Simulation summary

Au [Fm-3m] by r²SCAN+D3 => cell volume V 68.88 Å³, number of atoms in the cell 4
CoNiZr [Cmcm] by MACE-MPA-0 (machine-learned potential) => volume of the conventional unit cell (Z = 4) 174.0 Å³, volume per atom 14.50 Å³
Cu2ScTe4Y [P2/m] by HSE06 => volume of the conventional unit cell 221.0 Å³, number of atoms in the cell 8, volume per atom 27.63 Å³
NiRu2 [I4/mmm] by r2SCAN => unit cell volume 75.82 Å³, number of formula units Z 2